## Fe7Pt (Cmmm, #65)
DFT (PBEsol) results
longest distance from Fe to its first shell of neighbours: 3.008 Å